* SrNi2Fe(PO4)3 (space group Imma, orthorhombic): r2SCAN+U net moment per formula unit 0.00 μB
* Ti3Pd7 (space group Pmmm, orthorhombic): r²SCAN total spin moment 0.00 μB per formula unit
* CdCoO3 (space group Pnma, orthorhombic): r²SCAN total magnetization per formula unit 0.00 μB
* Mg2Ru5Sn2Sb (space group C2/m): r²SCAN total magnetic moment 0.00 μB per formula unit
* MgCd2S3 (space group Imm2, orthorhombic): r2SCAN+rVV10 total magnetization per formula unit 0.00 μB
* Sc4MgB4ON2 (space group P3m1, trigonal): r²SCAN total magnetic moment 0.00 μB/formula unit
* RhSe2 (space group Pnnm, orthorhombic): r2SCAN+rVV10 magnetic moment 0.00 μB/formula unit
* ScIn3O3 (space group P1, triclinic): r²SCAN net moment 0.00 μB/formula unit
* SiH2F2 (space group Fmm2, orthorhombic): optB86b-vdW net magnetic moment 0.00 μB/formula unit
* Mn2B (space group P4/nmm, tetragonal): r²SCAN total magnetization per formula unit 0.00 μB
* K2Zn6O7 (space group P42/mnm, tetragonal): r²SCAN magnetic moment per formula unit 0.00 μB
* LiZn2 (space group I41/amd, tetragonal): r²SCAN magnetic moment 0.00 μB per formula unit
* Zr5Mn4Rh (space group P4/mmm): r²SCAN net moment per formula unit 0.00 μB
* Mn6C2O (space group P-421m): GGA-PBEsol (remark: another spin order may be lower) magnetic moment 11.37 μB per formula unit
* MnAl3 (space group P42/mnm): MN15-L (remark: other calculations of this phase find no net moment) M_tot 1.80 μB per formula unit
* CuNiF4 (space group Cmmm): r2SCAN+U total magnetic moment per formula unit 1.00 μB